Simulation summary

Task: estimate the HSE06+D3 result for Ag4SeS (space group No. 4).
Answer: total spin moment 0.00 μB per formula unit

Task: estimate the r²SCAN result for Mn10Fe10B19 (space group No. 1).
Answer: total spin moment 41.53 μB/formula unit

Q: What does r²SCAN give for BaSr3In2O6Cl2 (space group No. 4)?
A: The magnetic moment per formula unit is 0.00 μB.

Task: estimate the r2SCAN+rVV10 result for BiMo2O7(O3) (space group No. 11) (remark: the magnetic order is undecided).
Answer: magnetic moment 1.00 μB/formula unit

Q: What does r2SCAN+rVV10 give for K2Te7 (space group No. 167)?
A: The magnetic moment per formula unit is 0.00 μB.

Task: estimate the r²SCAN result for naumannite (disilver selenide).
Answer: net magnetic moment 0.00 μB/formula unit

Task: estimate the HSE06 result for Li5RhO4 (space group No. 12) (remark: other calculations of this phase find no net moment).
Answer: magnetic moment 2.0 μB per formula unit

Task: estimate the LDA result for ScCoPtAg (space group No. 47) (remark: another spin order may be lower).
Answer: magnetic moment 0.71 μB per formula unit